## Y8AsP4S3 (R-3m)
r²SCAN results
CIELAB lightness: 54
a*: -2
b*: -9
chroma C*: 9

## CuRhYb (Imma)
r²SCAN results
partial DOS of Yb 5d states at E<sub>F</sub> per eV and Yb atom: 0.42
partial DOS of Yb 4f states at E<sub>F</sub> per eV and Yb atom: 2.94
partial DOS of Rh 4d states at E<sub>F</sub> per eV and Rh atom: 0.98
partial DOS of Cu 3d states at E<sub>F</sub> per eV and Cu atom: 0.19

## TlNa<sub>3</sub>K<sub>2</sub>I<sub>6</sub> (C2/m)
r²SCAN+rVV10 results
heat of formation: -1.41 eV/atom

## IrTiGe (P-6m2), -1.5% uniaxial strain parallel to [0001]
PET-OMat-S (machine-learned potential) results
lowest Γ-point phonon frequency excluding acoustic modes (imaginary reported as negative): 101.8 cm^-1

## In4AsP3 (P-43m), electrons
PBEsol on HSE06 bands results
μ<sub>drift</sub> (300 K): 7400 cm²/Vs
300 K thermoelectric weighted mobility (μ<sub>W</sub>): 150 cm²/Vs
D(300 K): 190 cm²/s
momentum relaxation time at 300 K: 330 fs
acoustic phonon contribution to resistivity (to the nearest 5%): 0.00
conductivity mass (300 K): 0.079 m_0

## Ru<sub>2</sub>BaO<sub>6</sub> (P-31m)
PBEsol+U results
position of the strongest infrared absorption band: 481 cm^-1
absolute infrared intensity of the most intense band: 8854 km/mol
total intensity of the IR-active modes: 11363 km/mol
ω<sub>LO</sub>,max: 648 cm^-1

## AgAsSe<sub>2</sub> (P3m1)
r²SCAN+rVV10 shifted to the HSE06 gap results
calculated blueshift of the absorption onset from the bandgap: 0.02 eV
direct absorption onset at α = 10 μm⁻¹: 1.10 eV
α at 589 nm (direct transitions only): 41 per μm
ideal solar cell efficiency for a 0.5 μm thick absorber with direct absorption only: 19.9 %

## Ni<sub>4</sub>Mg<sub>8</sub>La (I4/mmm)
r²SCAN results
number of electrons in occupied 5d states per La atom: 3.1
normalized first moment of the occupied La 5d projected density of states about E<sub>F</sub>: -1.67 eV
number of electrons in occupied 4f states per La atom: 0.1
normalized first moment of the occupied La 4f projected density of states about E<sub>F</sub>: -1.35 eV
number of electrons in occupied 3d states per Ni atom: 9.1
normalized first moment of the occupied Ni 3d projected density of states about E<sub>F</sub>: -1.41 eV

## MgMn4O8 (R-3m)
r²SCAN+U results
nearest-neighbour Mn–O distance: 1.91 Å
nearest-neighbour Mg–O distance: 2.09 Å

## HfZrTiS₆ (hafnium zirconium titanium sulfide) (Cm)
TASK results
calculated smallest valence-to-conduction band gap at the same k-point: 1.057 eV

## ordered Zr<sub>2</sub>Te<sub>2.5</sub>S<sub>0.5</sub> (C2/m), (010) plane strained biaxially by +3%
HSE results
near-Fermi-level density of states (DOS, window half-width ≈ 0.2 eV): 0.235 states/eV per atom

## Ti<sub>2</sub>Mn<sub>6</sub>Ca<sub>7</sub>SrO<sub>23</sub> (P1)
r²SCAN+U results
density of states at the Fermi level: 0.070 per eV per atom

## TlMgScCl6 (P-31c)
r²SCAN+rVV10 shifted to the HSE06 gap results
n<sub>⊥c</sub> (λ = 589 nm): 1.82
real part of the refractive index for E ∥ c at 589 nm: 1.84

## Ni<sub>2</sub>ZnO<sub>4</sub> (I4<sub>1</sub>/a)
r²SCAN+U results
single-crystal elastic constant C11: 288 GPa
single-crystal elastic constant C12: 113 GPa
single-crystal elastic constant C13: 165 GPa
single-crystal elastic constant C33: 249 GPa
single-crystal elastic constant C44: 97.3 GPa
single-crystal elastic constant C66: 49.1 GPa

## ordered Na<sub>0.2</sub>Li<sub>0.8</sub>I (I4/mmm)
r²SCAN+rVV10 results
electron effective mass in the ab plane: 0.41 m_0
c-axis electron effective mass: 0.66 m_0

## AgCuZnSiTe4 (I-4)
r²SCAN results
ε<sub>∞</sub>: 10.72

## In<sub>3</sub>Pd<sub>2</sub>Lu<sub>3</sub> (P-62m)
r²SCAN+rVV10 results
W<sub>ad</sub> on Mg(0001) (r²SCAN+rVV10): 1.87 J/m²
r2SCAN+rVV10 wetting ratio with Mg(0001): 1.321

## Ni<sub>3</sub>Pd<sub>3</sub>Co<sub>4</sub> (P3m1), +2% uniaxial strain parallel to [11-20]
vdW-DF2 results
near-Fermi-level density of states (DOS, window half-width ≈ 0.2 eV): 1.143 states/eV per atom
spin polarization near the Fermi level: -71.73 %
maximum local spin moment: 1.804 Bohr magnetons

## SnZn<sub>2</sub>Pd<sub>4</sub>Ti (P4/mmm)
r²SCAN results
CIELAB lightness: 80
a*: 1
b*: 7
chroma C*: 7

## Cs3K2PuF9 (P-3m1)
HSE results
calculated minimum direct band gap: 3.98 eV

## Ba(110) on Ni2Si(100) (Co2Si structure)
r²SCAN+rVV10 results
reversible work per unit area to separate the interface into two free surfaces: 2.23 J/m²
work of adhesion (lesser of the work of separation and twice the metal surface energy): 0.80 J/m²
contact angle (CA): 0 deg
interfacial spacing d: 2.08 Å

## BiLaOSeS (P4/nmm), (001) facet
r²SCAN results
VBM depth below vacuum: 5.33 eV

## ScTl<sub>3</sub>Sb<sub>2</sub>Se<sub>6</sub> (C2/m)
r²SCAN+rVV10 results
V<sub>zz</sub>(Sc): 0.48 ×10²¹ V/m²
EFG asymmetry parameter η at the Sc site: 0.27
magnitude of C<sub>Q</sub>(Sc): 2.55 MHz
frequency of the uppermost Sc NQR line: 0.543 MHz
V<sub>zz</sub>(Sb): -1.35 ×10²¹ V/m²
EFG asymmetry parameter η at the Sb site: 0.06

## MgSrPI (P3m1), (01-12) facet
r²SCAN results
surface energy γ: 0.36 J/m²

## CdCoDy<sub>4</sub> (F-43m)
r²SCAN results
imaginary part of the interband dielectric function at 0.5 eV: 77
imaginary part of the interband dielectric function at 0.75 eV: 49
imaginary part of the interband dielectric function at 1 eV: 41
imaginary part of the interband dielectric function at 1.25 eV: 34
imaginary part of the interband dielectric function at 1.5 eV: 25
imaginary part of the interband dielectric function at 2 eV: 19

## non-crystalline Se<sub>45</sub>Ge<sub>35</sub>Sb<sub>20</sub>
r²SCAN with HSE06's shift results
remark: a learned potential made the glass; this method failed a lab check: Tauc gap, between like materials
calculated E<sub>Tauc</sub>: 0.734 eV

## CeLiOSe (P4/nmm)
r²SCAN results
heat of formation: -2.63 eV/atom

## Pnma CaZrO3(100) on P-3m1 MgAl2C2(10-11)
r²SCAN+rVV10 with HSE06 band edges results
valence-band offset (CaZrO<sub>3</sub> minus MgAl<sub>2</sub>C<sub>2</sub>): -3.61 eV
conduction-band offset (CaZrO<sub>3</sub> minus MgAl<sub>2</sub>C<sub>2</sub>): -0.498 eV

## AuCu<sub>3</sub>S<sub>2</sub> (P1)
r²SCAN results
convex hull distance ΔE<sub>hull</sub>: 48 meV/atom
cohesive energy of the solid: 3.68 eV/atom
theoretical density: 7.13 g/cm3
formation energy E<sub>f</sub> calculated with spin–orbit coupling (SOC): -0.170 eV/atom

## BaSF<sub>6</sub> (C2)
r²SCAN results
NLO coefficient d<sub>powder</sub>: 2.29 pm/V
max. d<sub>SHG</sub> (all polarizations parallel): 4.05 pm/V
Miller's rule coefficient Δ: 0.790 pm/V

## HfSTe (P-3m1)
r²SCAN+rVV10 results
remark: without LO-TO splitting
ω<sub>max</sub>(Γ): 304 cm^-1

## In3Al2P3As2 (Imm2), +2% biaxial strain in the (001) plane
GFN1-xTB (tight binding) results
lowest Γ-point phonon frequency excluding acoustic modes (imaginary reported as negative): 27.93 cm^-1